With r²SCAN, we obtain for YNiAl₂ in Cmcm a colour CIELAB (L*) of 78, a colour CIELAB (a*) of -2, a colour CIELAB (b*) of 3 and a colour CIELAB (C*) of 4.
With r2SCAN + SOC, we obtain for conduction electrons in CuInTeS in I2₁2₁2₁ (remark: The undoped crystal's own electrons and holes change the coefficient by 10 μV/K or more up to 10¹⁸ per cm³ at 600 K and up to 10¹⁹ at 900 K, and the second set's often at heavier doping and lower temperature too. Those values hang on the gap, and on giving electrons and holes the same relaxation time. r2SCAN usually makes a gap too narrow. HSE06 gives these bands a gap of 0.71 eV) a Seebeck coefficient at 900 K (doping 1e+18 per cm³) of -100 μV/K, a Seebeck coefficient at 900 K (doping 1e+19 per cm³) of -131 μV/K and a Seebeck coefficient at 900 K (doping 1e+20 per cm³) of -104 μV/K.
With r2SCAN+rVV10, we obtain for C₁₁H₈AgN₃O₃S in P1̄ a mean Bader basin volume (Ag) of 21.5 Å³, a mean Bader basin volume (C) of 10.0 Å³, a mean Bader basin volume (O) of 18.4 Å³, a mean Bader basin volume (N) of 12.7 Å³, a mean Bader basin volume (H) of 6.0 Å³ and a mean Bader basin volume (S) of 5.7 Å³.
With r²SCAN, we obtain for TiCu₅In₂ in P4/mmm a mean Bader basin volume (Ti) of 10.9 Å³, a mean Bader basin volume (Cu) of 14.0 Å³ and a mean Bader basin volume (In) of 17.5 Å³.